Simulation summary

formula & space group & functional & unit-cell volume [Å³] & number of atoms in the cell \\
\hline
intermetallic Cs3K & Fm-3m & PET-OMAD-S (machine-learned potential) & 1557 & 16 \\